When NaPaOS2 (Cmcm, orthorhombic) is calculated with r²SCAN, the n-type DOS effective mass is 10 m_e, the effective density of states in the conduction band at 300 K is 7.9e+20 cm⁻³, the energy separation to the next conduction band is 0.00 eV, the effective mass of a hole (m*_h) is 0.76 m_e, the density-of-states mass m_d* for holes is 1.4 m_e and the N_V (300 K) is 4.3e+19 cm⁻³.
We ran r²SCAN on Rb4LiNp3O12 (Im-3m, cubic) and found that its n-type DOS effective mass is 23 m_e, its effective density of states in the conduction band at 300 K is 2.8e+21 cm⁻³, its energy of the next same-spin conduction band above the lowest conduction band is 0.47 eV, its density-of-states mass m_d* for holes is 26 m_e, its N_V (300 K) is 3.3e+21 cm⁻³ and its energy separation to the next valence band of the same spin is 0.67 eV.
We ran r²SCAN on Sr2CuO2(CO3) (I4/m, tetragonal) and found that its n-type DOS effective mass is 1.5 m_e, its effective density of states in the conduction band at 300 K is 4.5e+19 cm⁻³, its energy of the next same-spin conduction band above the lowest conduction band is 1.68 eV, its effective mass of a hole (m*_h) is 0.56 m_e, its density-of-states mass m_d* for holes is 1.7 m_e and its N_V (300 K) is 5.6e+19 cm⁻³.
We ran r²SCAN on TlGd(PO4)2 (I-4m2, tetragonal) and found that its n-type DOS effective mass is 0.54 m_e, its effective density of states in the conduction band at 300 K is 9.9e+18 cm⁻³, its energy of the next same-spin conduction band above the lowest conduction band is 2.98 eV, its energy separation to the opposite-spin conduction band minimum is 0.00 eV, its effective mass of a hole (m*_h) is 3.7 m_e and its density-of-states mass m_d* for holes is 4.3 m_e.